DFT results

We ran r²SCAN on BeP₃ [No. 122] and found that its magnetic moment is 0.00 μB/formula unit.